PaFrAs₂ (space group R-3m); r2SCAN+rVV10 shifted to the HSE06 gap; theoretical onset above band gap 0.08 eV; onset of direct absorption at 10 per μm 2.05 eV; direct absorption at 589 nm 26 per μm; efficiency of an ideal solar cell 0.5 μm thick by direct absorption 23.8 %